First-principles data

Ag4AuF5 [Immm] was studied in r²SCAN, where its ΔE_hull equals 119 meV atom⁻¹, its crystal binding energy relative to isolated atoms equals 2.92 eV per atom, its D(E_F) equals 0.09 per eV per atom, its bare electronic specific heat coefficient γ equals 2.1 mJ/(mol K²), its mass density equals 7.69 g/cm³ and its E_form (SOC) equals -0.982 eV per atom. Within r²SCAN, Zr2Ta3Fe [No. 194] is found to have a ΔE_hull of 23 meV atom⁻¹, a crystal binding energy relative to isolated atoms of 6.68 eV per atom, a D(E_F) of 0.73 per eV per atom, a bare electronic specific heat coefficient γ of 10.32 mJ/(mol K²), a mass density of 11.53 g/cm³ and an E_form (SOC) of -0.037 eV per atom. Within r²SCAN, Zr4IrAu [No. 123] is found to have a ΔE_hull of 54 meV atom⁻¹, a crystal binding energy relative to isolated atoms of 6.11 eV per atom, a D(E_F) of 0.59 per eV per atom, a bare electronic specific heat coefficient γ of 8.28 mJ/(mol K²), a mass density of 10.28 g/cm³ and an E_form (SOC) of -0.560 eV per atom. Within r²SCAN+U+rVV10, KSr3Cu4Cl12 [No. 155] is found to have a ΔE_hull of 131 meV atom⁻¹, a D(E_F) of 0.65 per eV per atom, a bare electronic specific heat coefficient γ of 30.8 mJ/(mol K²) and a mass density of 2.68 g/cm³. Within r²SCAN, TiNi4Au [No. 216] is found to have a ΔE_hull of 9 meV atom⁻¹, a crystal binding energy relative to isolated atoms of 4.75 eV per atom, a D(E_F) of 0.61 per eV per atom, a bare electronic specific heat coefficient γ of 8.70 mJ/(mol K²), a mass density of 10.84 g/cm³ and an E_form (SOC) of -0.312 eV per atom. Within r²SCAN, Ba3La3Cu6O14 [No. 42] is found to have a ΔE_hull of 12 meV atom⁻¹, a crystal binding energy relative to isolated atoms of 5.25 eV per atom, a D(E_F) of 0.06 per eV per atom, a bare electronic specific heat coefficient γ of 3.6 mJ/(mol K²) and a mass density of 6.74 g/cm³. Within r²SCAN, ZrTiAs2 [P-3m1] is found to have a ΔE_hull of 14 meV atom⁻¹, a crystal binding energy relative to isolated atoms of 5.21 eV per atom, a D(E_F) of 0.41 per eV per atom, a bare electronic specific heat coefficient γ of 3.88 mJ/(mol K²) and a mass density of 6.35 g/cm³. In the lab, CeIr2 (Fd-3m) shows a Sommerfeld coefficient of 24 mJ/(mol K²) (MgCu2 type). Within r²SCAN, C15 Laves phase CeIr2 is found to have a ΔE_hull of 0.0 meV atom⁻¹, a crystal binding energy relative to isolated atoms of 6.90 eV per atom, a bare electronic specific heat coefficient γ of 9.57 mJ/(mol K²) and a mass density of 15.97 g/cm³. Li2Tl2IrO6 [No. 12] was studied in r²SCAN, where its ΔE_hull equals 66 meV atom⁻¹, its crystal binding energy relative to isolated atoms equals 4.02 eV per atom, its D(E_F) equals 0.24 per eV per atom, its bare electronic specific heat coefficient γ equals 6.3 mJ/(mol K²), its mass density equals 8.26 g/cm³ and its E_form (SOC) equals -1.149 eV per atom. Within r²SCAN, Ag7Au3Sn [No. 156] is found to have a ΔE_hull of 99 meV atom⁻¹, a crystal binding energy relative to isolated atoms of 3.03 eV per atom, a D(E_F) of 0.26 per eV per atom, a bare electronic specific heat coefficient γ of 6.7 mJ/(mol K²), a mass density of 11.76 g/cm³ and an E_form (SOC) of 0.033 eV per atom. Within r²SCAN, Cs2TmZn3F12 [No. 166] is found to have a ΔE_hull of 11 meV atom⁻¹, a D(E_F) of 0.19 per eV per atom, a bare electronic specific heat coefficient γ of 8.3 mJ/(mol K²) and a mass density of 4.83 g/cm³. Within r²SCAN, V4Rh2Pt3 [No. 12] is found to have a ΔE_hull of 111 meV atom⁻¹, a crystal binding energy relative to isolated atoms of 5.66 eV per atom, a D(E_F) of 0.76 per eV per atom, a bare electronic specific heat coefficient γ of 16.20 mJ/(mol K²), a mass density of 12.93 g/cm³ and an E_form (SOC) of -0.481 eV per atom. ordered MnFe2Ge0.25Si0.75 [No. 166] was studied in r²SCAN, where its ΔE_hull equals 111 meV atom⁻¹, its crystal binding energy relative to isolated atoms equals 4.38 eV per atom, its D(E_F) equals 0.54 per eV per atom, its bare electronic specific heat coefficient γ equals 5.12 mJ/(mol K²) and its mass density equals 7.79 g/cm³. MgNi4Ag [F-43m] was studied in r²SCAN, where its ΔE_hull equals 77 meV atom⁻¹, its crystal binding energy relative to isolated atoms equals 3.87 eV per atom, its D(E_F) equals 0.62 per eV per atom, its bare electronic specific heat coefficient γ equals 8.76 mJ/(mol K²) and its mass density equals 7.99 g/cm³. Sn2P [No. 63] was studied in r²SCAN, where its ΔE_hull equals 105 meV atom⁻¹, its crystal binding energy relative to isolated atoms equals 3.23 eV per atom, its D(E_F) equals 0.31 per eV per atom, its bare electronic specific heat coefficient γ equals 2.16 mJ/(mol K²), its mass density equals 6.13 g/cm³ and its E_form (SOC) equals 0.076 eV per atom. Sr2MgGa [No. 225] was studied in r²SCAN, where its ΔE_hull equals 92 meV atom⁻¹, its crystal binding energy relative to isolated atoms equals 2.24 eV per atom, its D(E_F) equals 0.70 per eV per atom, its bare electronic specific heat coefficient γ equals 6.60 mJ/(mol K²) and its mass density equals 3.47 g/cm³. Within r²SCAN, Zr4Co2Al5 [No. 10] is found to have a ΔE_hull of 126 meV atom⁻¹, a crystal binding energy relative to isolated atoms of 4.98 eV per atom, a D(E_F) of 0.44 per eV per atom, a bare electronic specific heat coefficient γ of 11.4 mJ/(mol K²) and a mass density of 5.25 g/cm³. TiSiTe [No. 129] was studied in r²SCAN+rVV10, where its ΔE_hull equals 7 meV atom⁻¹, its crystal binding energy relative to isolated atoms equals 4.77 eV per atom, its D(E_F) equals 0.32 per eV per atom, its bare electronic specific heat coefficient γ equals 2.22 mJ/(mol K²), its mass density equals 5.60 g/cm³ and its E_form (SOC) equals -0.693 eV per atom. Mg2RhIrSn4 [Amm2] was studied in r²SCAN, where its ΔE_hull equals 7 meV atom⁻¹, its crystal binding energy relative to isolated atoms equals 4.00 eV per atom, its D(E_F) equals 0.30 per eV per atom, its bare electronic specific heat coefficient γ equals 5.60 mJ/(mol K²), its mass density equals 8.34 g/cm³ and its E_form (SOC) equals -0.365 eV per atom. Ti3Co2Pt [No. 123] was studied in r²SCAN, where its ΔE_hull equals 48 meV atom⁻¹, its crystal binding energy relative to isolated atoms equals 5.42 eV per atom, its D(E_F) equals 0.89 per eV per atom, its bare electronic specific heat coefficient γ equals 12.54 mJ/(mol K²), its mass density equals 8.89 g/cm³ and its E_form (SOC) equals -0.558 eV per atom. Within r²SCAN, LaSc2O2N [No. 164] is found to have a ΔE_hull of 55 meV atom⁻¹, a crystal binding energy relative to isolated atoms of 6.59 eV per atom, a D(E_F) of 0.18 per eV per atom, a bare electronic specific heat coefficient γ of 2.52 mJ/(mol K²) and a mass density of 5.90 g/cm³. Within r²SCAN, WMnPd14 [No. 123] is found to have a ΔE_hull of 24 meV atom⁻¹, a crystal binding energy relative to isolated atoms of 4.42 eV per atom, a D(E_F) of 0.85 per eV per atom, a bare electronic specific heat coefficient γ of 32.2 mJ/(mol K²), a mass density of 12.05 g/cm³ and an E_form (SOC) of -0.133 eV per atom. Sc6Ge2PSe3 [C2/m] was studied in r²SCAN, where its ΔE_hull equals 0.0 meV atom⁻¹, its crystal binding energy relative to isolated atoms equals 5.15 eV per atom, its D(E_F) equals 0.20 per eV per atom, its bare electronic specific heat coefficient γ equals 5.8 mJ/(mol K²) and its mass density equals 4.62 g/cm³. Ti3ON3 [No. 217] was studied in r²SCAN, where its ΔE_hull equals 58 meV atom⁻¹, its crystal binding energy relative to isolated atoms equals 6.54 eV per atom, its D(E_F) equals 0.20 per eV per atom, its bare electronic specific heat coefficient γ equals 3.36 mJ/(mol K²) and its mass density equals 4.49 g/cm³. Within r²SCAN, YRhCu2 [I4/mmm] is found to have a ΔE_hull of 112 meV atom⁻¹, a crystal binding energy relative to isolated atoms of 4.68 eV per atom, a D(E_F) of 0.25 per eV per atom, a bare electronic specific heat coefficient γ of 2.32 mJ/(mol K²) and a mass density of 8.49 g/cm³. V4SiC3 [No. 194] was studied in r²SCAN, where its ΔE_hull equals 66 meV atom⁻¹, its crystal binding energy relative to isolated atoms equals 6.34 eV per atom, its D(E_F) equals 0.71 per eV per atom, its bare electronic specific heat coefficient γ equals 13.44 mJ/(mol K²) and its mass density equals 5.52 g/cm³. Within r²SCAN, Y2Zr [No. 139] is found to have a ΔE_hull of 130 meV atom⁻¹, a crystal binding energy relative to isolated atoms of 4.51 eV per atom, a D(E_F) of 1.01 per eV per atom, a bare electronic specific heat coefficient γ of 7.11 mJ/(mol K²) and a mass density of 5.00 g/cm³. La6RhAg5 [No. 65] was studied in r²SCAN, where its ΔE_hull equals 28 meV atom⁻¹, its crystal binding energy relative to isolated atoms equals 3.95 eV per atom, its D(E_F) equals 0.89 per eV per atom, its bare electronic specific heat coefficient γ equals 25.1 mJ/(mol K²) and its mass density equals 7.62 g/cm³. YCo2B6 [No. 71] was studied in r²SCAN, where its ΔE_hull equals 40 meV atom⁻¹, its crystal binding energy relative to isolated atoms equals 6.09 eV per atom, its D(E_F) equals 0.26 per eV per atom, its bare electronic specific heat coefficient γ equals 5.49 mJ/(mol K²) and its mass density equals 5.72 g/cm³. Ta3V8Pt [No. 160] was studied in r²SCAN, where its ΔE_hull equals 86 meV atom⁻¹, its crystal binding energy relative to isolated atoms equals 5.76 eV per atom, its D(E_F) equals 0.88 per eV per atom, its bare electronic specific heat coefficient γ equals 24.8 mJ/(mol K²), its mass density equals 10.86 g/cm³ and its E_form (SOC) equals -0.184 eV per atom. Within r²SCAN, Fe3Sn [No. 221] is found to have a ΔE_hull of 92 meV atom⁻¹, a crystal binding energy relative to isolated atoms of 4.22 eV per atom, a D(E_F) of 0.39 per eV per atom, a bare electronic specific heat coefficient γ of 3.72 mJ/(mol K²), a mass density of 8.49 g/cm³ and an E_form (SOC) of 0.092 eV per atom. Zr3Ti2Ge3 [P63/mcm] was studied in r²SCAN, where its ΔE_hull equals 0.0 meV atom⁻¹, its crystal binding energy relative to isolated atoms equals 5.63 eV per atom, its D(E_F) equals 0.46 per eV per atom, its bare electronic specific heat coefficient γ equals 8.72 mJ/(mol K²) and its mass density equals 6.72 g/cm³.